DFT results

We ran DFT-r2SCAN on CoPtBr₆ (cobalt platinum bromide) (space group C2/m) (antiferromagnetic order between adjacent (110) planes) (remark: doubtful: it includes the strain energy of another functional's geometry) and found that its total energy with respect to the ferromagnetically initialised solution is -1.89 meV per Co atom.
When Ca2CoTeO6 (space group P21/c) (no spin) is calculated with N12 (remark: doubtful: it includes the strain energy of another functional's geometry), the total energy with respect to the ferromagnetically initialised solution is 219.9 meV per Co atom.